{"compound": "SrCuSi", "space_group": "P63/mmc", "method": "r2SCAN meta-GGA", "volume of the unit cell (Z = 2) [Å³]": 135.3}
{"compound": "Zr3RhGa5", "space_group": "P-62m", "method": "PET-OMat-S (machine-learned potential)", "volume of the unit cell [Å³]": 158.4, "number of atoms in the cell": 9, "volume per atom [Å³]": 17.60}
{"compound": "La3GeI5", "space_group": "P-1", "method": "DFT (PBEsol)", "volume of the unit cell [Å³]": 703.1, "number of atoms in the cell": 18}
{"compound": "YNbO2S2", "space_group": "P-4m2", "method": "SevenNet-l3i5 (machine-learned potential)", "volume of the unit cell [Å³]": 100.2, "number of atoms in the cell": 6}